Calculated properties

monoclinic ordered Na0.875Li0.125O (C2/m, #12) was studied in SevenNet-l3i5 (machine-learned potential) (remark: doubtful: the cell and its end members may not have kept one structure), where its energy of mixing from LiO and NaO in the P63/mmc structure equals 39.73 meV/atom.